First-principles data

Crystal  Symmetry  Case  Method  Remark  Result
cubic perovskite KMgF3  -  V(F)  HSE06  -  trap level Et − Ev (+/0) 7.04 eV; trap depth Ec − Et (+/0) 2.57 eV; trap level Et − Ev (0/-) 8.47 eV; trap depth Ec − Et (0/-) 1.13 eV
orthorhombic Ca2Ge  -  As(Ge)  HSE06  -  trap level Et − Ev (+/0) 0.74 eV; trap depth Ec − Et (+/0) 0.00 eV
Cu2O3 (copper oxide)  Fdd2  O(i)  r²SCAN with HSE06 band edges  -  trap level Et − Ev (+/0) 0.46 eV; trap depth Ec − Et (+/0) 1.08 eV
Zr3O3N2  Cm  Al(Zr), site 2a at 0.72 0 0.87  HSE06  further charges may be stable  trap level Et − Ev (0/-) 0.41 eV; trap depth Ec − Et (0/-) 3.47 eV
Mg6SnO8 (magnesium tin oxide)  Fm-3m  Mg(Sn)  DD-RSH-CAM  further charges may be stable; The perfect crystal gains by a distortion that a defect or a carrier set off in another calculation, so it is probably unstable at 0 K, and these numbers are for the undistorted form  trap level Et − Ev (-/2-) 3.21 eV; trap depth Ec − Et (-/2-) 4.30 eV
Na2HfSi2O7  P-1  Hf vacancy  r²SCAN with HSE06 band edges  -  trap level Et − Ev (3-/4-) 3.83 eV; trap depth Ec − Et (3-/4-) 2.64 eV
CsTa3O6(SeO3)2  P-3m1  Mo on Ta's site, site 2d at 1/3 2/3 0.3  HSE06  further charges may be stable  trap level Et − Ev (+/2-) 3.04 eV; trap depth Ec − Et (+/2-) 1.10 eV
Ag2W2O7 (silver tungsten oxide)  P-1  W(i)  HSE06  further charges may be stable  trap level Et − Ev (3+/2+) 1.53 eV; trap depth Ec − Et (3+/2+) 1.33 eV; trap level Et − Ev (2+/+) 2.09 eV; trap depth Ec − Et (2+/+) 0.77 eV; trap level Et − Ev (+/0) 2.57 eV; trap depth Ec − Et (+/0) 0.29 eV
Li3HoSb2 (lithium holmium antimonide)  P-3m1  Ho(i)  r²SCAN with HSE06 band edges  4f levels left out  trap level Et − Ev (3+/2+) 0.08 eV; trap depth Ec − Et (3+/2+) 0.06 eV; trap level Et − Ev (2+/+) 0.11 eV; trap depth Ec − Et (2+/+) 0.03 eV; trap level Et − Ev (+/0) 0.13 eV; trap depth Ec − Et (+/0) 0.01 eV
ordered Mg0.5Zn0.5Se  I-42d  Se(i)  r²SCAN+rVV10 with HSE06 band edges  -  trap level Et − Ev (2+/+) 0.28 eV; trap depth Ec − Et (2+/+) 2.78 eV; trap level Et − Ev (+/0) 0.33 eV; trap depth Ec − Et (+/0) 2.73 eV; trap level Et − Ev (0/-) 2.95 eV; trap depth Ec − Et (0/-) 0.11 eV
Sr3Sn2O7 (strontium tin oxide)  Cmcm  V(O), site 4c at 0 0.68 0.25  HSE06  further charges may be stable; The perfect crystal gains by a distortion that a defect or a carrier set off in another calculation, so it is probably unstable at 0 K, and these numbers are for the undistorted form  trap level Et − Ev (2+/0) 2.95 eV; trap depth Ec − Et (2+/0) 1.14 eV
half-Heusler ZrCoBi  -  H(i)  r²SCAN with HSE06 band edges  further charges may be stable  trap level Et − Ev (+/-) 1.22 eV; trap depth Ec − Et (+/-) 0.09 eV
AgInTeS  Cc  N(S)  r²SCAN+rVV10 with HSE06 band edges  -  trap level Et − Ev (0/-) 0.04 eV; trap depth Ec − Et (0/-) 1.11 eV
rutile (TiO2)  -  Al(i)  DD-RSH-CAM  -  trap level Et − Ev (3+/2+) 3.12 eV; trap depth Ec − Et (3+/2+) 0.95 eV
BaLa2ZnO5 (barium lanthanum zinc oxide)  I4/mcm  V(O), site 4c at 0 0 0  HSE06  further charges may be stable  trap level Et − Ev (2+/0) 3.03 eV; trap depth Ec − Et (2+/0) 1.63 eV
Dy2O3  Ia-3  Sb on Dy's site, site 8a at 0 0 0  r²SCAN with HSE06 band edges  4f levels left out  trap level Et − Ev (2+/0) 3.12 eV; trap depth Ec − Et (2+/0) 2.36 eV; trap level Et − Ev (0/2-) 4.54 eV; trap depth Ec − Et (0/2-) 0.94 eV
β-TeO3  -  Ni(Te)  r²SCAN with HSE06 band edges  -  trap level Et − Ev (-/2-) 1.77 eV; trap depth Ec − Et (-/2-) 1.16 eV
monoclinic HfO2  -  N(O)-Lu(Hf) complex  PBE0  the host may rearrange around Lu_Hf–N_O(+2); the host may rearrange around Lu_Hf–N_O(+1)  trap level Et − Ev (2+/+) 2.01 eV
CdCON2H4Cl2  P-1  O(N), site 2i at 0.23 0.84 0.42  r²SCAN+rVV10 with HSE06 band edges  -  trap level Et − Ev (+/0) 3.77 eV; trap depth Ec − Et (+/0) 1.48 eV
4H-SiC  -  V(Si)-Al(Si) complex  r²SCAN  Al_Si–v_Si(0) can rearrange into a lower defect; Al_Si–v_Si(-1) can rearrange into a lower defect; Al_Si–v_Si can rearrange into a lower defect  trap level Et − Ev (0/-) 0.37 eV
diamond (C)  -  V(C)  HSE06  -  trap level Et − Ev (2+/+) 0.28 eV; trap depth Ec − Et (2+/+) 5.02 eV; trap level Et − Ev (+/0) 0.75 eV; trap depth Ec − Et (+/0) 4.55 eV; trap level Et − Ev (0/-) 2.24 eV; trap depth Ec − Et (0/-) 3.06 eV
CsGaSe3  P21/c  N on Se's site, site 4e at 0.05 0.68 0.86  HSE06  -  trap level Et − Ev (0/-) 1.69 eV; trap depth Ec − Et (0/-) 1.04 eV
Ca4Bi2O (calcium bismuth oxide)  I4/mmm  Tm(Ca), site 4c at 0 0.5 0  HSE06  4f levels left out  trap level Et − Ev (+/0) 1.43 eV; trap depth Ec − Et (+/0) 0.00 eV
BaYCuTe2Se  Cmcm  Mg(Cu)  HSE06  -  trap level Et − Ev (+/0) 1.24 eV; trap depth Ec − Et (+/0) 0.03 eV
orthorhombic MgGeN2  -  V(N), site 4a at 0.1 0.14 0.41  HSE06  -  trap level Et − Ev (0/-) 3.32 eV; trap depth Ec − Et (0/-) 0.82 eV
Au2O3 (gold oxide)  Fdd2  N(O), site 16b at 0.02 0.33 0.13  HSE06  -  trap level Et − Ev (0/-) 1.99 eV; trap depth Ec − Et (0/-) 0.52 eV
Y2Se3 (yttrium selenide)  Fddd  Mg(Y), site 16g at 0.12 0.12 0.04  r²SCAN+rVV10 with HSE06 band edges  further charges may be stable  trap level Et − Ev (0/-) 0.39 eV; trap depth Ec − Et (0/-) 1.69 eV
Ruddlesden-Popper Ba2ZrO4  I4/mmm  V(O), site 4e at 0 0 0.16  HSE06  further charges may be stable  trap level Et − Ev (2+/+) 2.97 eV; trap depth Ec − Et (2+/+) 1.63 eV; trap level Et − Ev (+/0) 4.10 eV; trap depth Ec − Et (+/0) 0.50 eV
CdBe2Se3 (cadmium beryllium selenide)  Fdd2  Cd(Se), site 16b at 0.03 0.42 0.62  HSE06  -  trap level Et − Ev (2+/+) 1.74 eV; trap depth Ec − Et (2+/+) 1.60 eV; trap level Et − Ev (+/0) 1.99 eV; trap depth Ec − Et (+/0) 1.35 eV; trap level Et − Ev (0/-) 2.69 eV; trap depth Ec − Et (0/-) 0.65 eV
ordered Hf0.5Zr0.5O2  Pc  W(Hf)-Sr(Hf) complex, an ordered alloy  r²SCAN  -  trap level Et − Ev (0/-) 2.81 eV; trap level Et − Ev (-/2-) 3.22 eV; trap level Et − Ev (2-/3-) 4.19 eV
ordered Mg0.5Cd0.5Te0.25Se0.75  C2  V(Se), site 4c at 0.25 0.24 0.26  DD-RSH-CAM  further charges may be stable  trap level Et − Ev (2+/0) 1.85 eV; trap depth Ec − Et (2+/0) 1.17 eV
CdP2 (cadmium phosphide)  I4122  V(P)  r²SCAN with HSE06 band edges  further charges may be stable  trap level Et − Ev (+/-) 1.26 eV; trap depth Ec − Et (+/-) 0.11 eV